Computed values

compound; symmetry; method; remark; magnetic moment per formula unit [μB]
gadolinium zirconate pyrochlore; -; r2SCAN meta-GGA; -; 0.00
In3TiSe3S2; P-3; r²SCAN+rVV10; -; 0.00
Li2MnC2O6; P2_1/c; PBE+U; -; 0.00
ZnNi2O4 spinel; -; HSE06 hybrid DFT; -; 2.00
orthorhombic potassium calcium fluoride; Pnma; r²SCAN+rVV10; -; 0.00
Li4Mg2AlSi; P3m1; r2SCAN meta-GGA; -; 0.00
CrPd5Ag2; I4/mmm; r2SCAN meta-GGA; -; 0.00
Ti2Mn2CuAl; C2/m; r2SCAN meta-GGA; -; 3.75
RuPt2O6; P-31m; SCAN; another spin order may be lower; 2.00
Nb2MnPd; P4/mmm; r2SCAN meta-GGA; -; 0.00
MgTi2N3; P-3m1; r2SCAN meta-GGA; -; 0.00
Li2BaTe2; Pnma; r2SCAN meta-GGA; -; 0.00